First-principles data

According to r2SCAN+rVV10, Sb(0001)/TiO2-terminated cubic perovskite-type BaTiO3(001) has an interface spacing of 2.28 angstrom.

At the GGA-PBEsol level, EuCuGa3 [I4mm] shows a ħω_p for each spin channel of 2.9 eV, a single-spin density of states at the Fermi energy of 0.28 per eV per atom, an EPC constant λ (each spin) of 0.25 and a spin-resolved λ_tr (either spin channel) of 0.28.

At the GGA-PBEsol level, AuIn2 [C2/c] shows a calculated density of 10.90 g/cm^3, a mean distance to the closest neighbouring atom of 2.891 angstrom, an a-axis lattice constant of 8.783 angstrom, a b-axis lattice constant of 6.788 angstrom, a lattice parameter c of 5.649 angstrom and a β angle of the conventional unit cell of 129.5 °. In the lab, AuIn2 (Fm-3m) shows a density of 10.3 g/cm³.

According to HSE06 hybrid DFT, CaPb4Se5 [R-3m] has a calculated energy band gap of 1.1 eV.

According to r2SCAN meta-GGA, NaPO3-I has an energy above the convex hull of 6 meV atom⁻¹, an energy of cohesion of 5.00 eV per atom and a calculated density of 2.54 g/cm^3. Measurements on it find a density of 2.49 g/cm³.

According to r2SCAN+rVV10, CaY2Se2S2 [P2/m] has a slope of E_g versus pressure of -33.2 meV/GPa, a calculated dE_g/d ln V of 1.64 eV, a calculated hydrostatic deformation potential of the lowest direct gap (dE/d ln V) of 1.78 eV and an incompressibility K of 49.4 GPa.

According to r2SCAN meta-GGA, Os5As4S6 [P21/c] (elements: metals) has an energy cost of the most favourable interchange of two atoms of different species of 4.98 eV.

According to r2SCAN meta-GGA, Mn3Fe [Immm] has a calculated density of 7.28 g/cm^3, a signed distance to the hull of all other phases (positive above) of 47 meV atom⁻¹, an energy of cohesion of 3.54 eV per atom and a density of states at the Fermi energy of 0.76 per eV per atom.

According to r2SCAN+U shifted to the HSE06 gap, Ba5Cr3O13 [P21] has a calculated excess of the optical onset over the energy gap of 0.02 eV, a photon energy at which the direct absorption coefficient reaches 10 μm⁻¹ of 1.71 eV, a direct optical absorption coefficient α at λ = 589 nm of 0.00 per μm and a theoretical maximum power conversion efficiency of a 0.5 μm thick solar cell from direct absorption of 19.4 %.

According to r2SCAN meta-GGA, Fe7Ir [P4/mmm] has a CIELAB lightness L* of 79, a CIE a* of 0.00, a yellowness (b*) of 5 and a colour coordinate C* (CIELAB) of 5.

According to r2SCAN with HSE06 band edges, K_{In} in ZnInGaO4 [R3m] (remark: further charges may be stable) has a 0–0 transition energy for electron capture starting from charge state -1 of 1.79 eV, an average vibrational quantum for electron capture by a centre of charge -1 of 47 meV and a classical barrier height E_b for radiationless electron capture at defect charge -1 of 0.24 eV.

According to r2SCAN+rVV10, amorphous Al70Sr30 oxide (remark: a learned potential made the glass) has an ε_∞ of 2.83 and a static dielectric constant κ of 9.87.

According to r2SCAN+U, Rb2MnVF6 [Fm-3m] has a volume of 15 Å³/atom.

At the SevenNet-l3i5 (machine-learned potential) level, MgSc2Pb2 [P4/mbm] shows a K_0 of 55 GPa.

At the r2SCAN+U level, CaThV2O8 [C2/c] shows a lattice thermal conductivity along the a axis at 300 K from the Boltzmann transport equation with r2SCAN+U of 4.11 W/(m K), a lattice thermal conductivity along the b axis at 300 K (BTE, r2SCAN+U) of 3.18 W/(m K), a κ_L along c at 300 K (r2SCAN+U, phonon BTE) of 3.76 W/(m K), a largest eigenvalue of κ_lat (r2SCAN+U, phonon BTE, T = 300 K) of 4.12 W/(m K), a r2SCAN+U BTE phonon MFP at 50% thermal conductivity accumulation at 300 K of 32.2 nm and an orientation-averaged κ_ph at 300 K with all elements monoisotopic (Boltzmann transport, r2SCAN with a Hubbard U correction) of 3.56 W/(m K).

At the r2SCAN meta-GGA level, Cs3Cd2F7 [I4/mmm] shows a bulk modulus divided by modulus of rigidity of 2.55, a compressional wave velocity of 3.66 km s⁻¹, a transverse acoustic velocity of 1.86 km s⁻¹, a Debye sound velocity v_D of 2.08 km s⁻¹, a Debye temperature of 229 K and a minimum phonon thermal conductivity of 0.56 W/(m K).

According to r2SCAN+SOC, Y2Ag2Te3Se [Cm] (remark: The undoped crystal's own electrons and holes change the coefficient by 10 μV/K or more up to 10¹⁸ per cm³ at 900 K, and the second set's often at heavier doping and lower temperature too. Those values hang on the gap, and on giving electrons and holes the same relaxation time. r2SCAN usually makes a gap too narrow. HSE06 gives these bands a gap of 1.23 eV) has an electrical conductivity per relaxation time σ/τ of the undoped material in its most conductive direction at 600 K of 0.00085 ×10¹⁸ per Ω m s, an electrical conductivity per relaxation time σ/τ of the undoped material in its most conductive direction at 900 K of 0.029 ×10¹⁸ per Ω m s, a second-largest principal value of intrinsic σ/τ at 600 K of 0.00066 ×10¹⁸ per Ω m s, a second-largest principal value of intrinsic σ/τ at 900 K of 0.021 ×10¹⁸ per Ω m s, an undoped conductivity-to-relaxation-time ratio in the third most conductive principal direction at 600 K of 0.00036 ×10¹⁸ per Ω m s and an undoped conductivity-to-relaxation-time ratio in the third most conductive principal direction at 900 K of 0.012 ×10¹⁸ per Ω m s.

At the a calculation of the electrons' pair interaction (RPA screening on LDA's bands, with Morel-Anderson retardation) level, La3Ir2 [R-3] shows a renormalized Coulomb parameter μ* at a phonon frequency of 25 meV of 0.12.

According to r2SCAN+rVV10 shifted to the HSE06 gap, Cs2Mg2BiP [P4mm] has a calculated excess of the optical onset over the energy gap of 0.27 eV, a photon energy at which the direct absorption coefficient reaches 10 μm⁻¹ of 2.65 eV, a direct optical absorption coefficient α at λ = 589 nm of 2.3 per μm and a theoretical maximum power conversion efficiency of a 0.5 μm thick solar cell from direct absorption of 24.4 %.

At the r2SCAN meta-GGA level, Mg14InBi [P-6m2] shows a n(In 5s) per atom summed over filled states of 1.7, an occupied In 5s band centre relative to E_F of -5.67 eV, a n(In 5p) per atom summed over filled states of 3.7, an occupied In 5p band centre relative to E_F of -2.76 eV, a n(Bi 6s) per atom summed over filled states of 1.9 and an occupied Bi 6s band centre relative to E_F of -11.52 eV.

According to r2SCAN meta-GGA, Sr2Pd3In2 [C2/m] has a K_0 of 61 GPa.

According to r2SCAN shifted to the HSE06 gap, Cd2ScTaO6 [P21/c] has a RI at 589 nm (48° from the c axis) of 2.18, a refractive index along the b axis at 589 nm of 2.20 and a principal refractive index at 589 nm (14° from a) of 2.21.

At the r2SCAN+U level, ZnCo3F8 [C222] shows a V_zz(Zn) of -1.56 ×10²¹ V/m², an EFG asymmetry (Zn) of 0.81, a size of the Zn NMR quadrupolar coupling C_Q of 4.60 MHz and a Zn NQR frequency ν_NQR (highest line) of 1.26 MHz.

According to MACE-MPA-0+D3(BJ) (machine-learned potential), Cu2ZnIn2Se5 [Cm] has a volume of 24 Å³/atom.